Simulation summary

## CeThN2Te (I4mm)
r²SCAN shifted to the HSE06 gap results
ordinary index no at 589 nm (E ⊥ c): 3.80
refractive index along the c axis at 589 nm: 3.71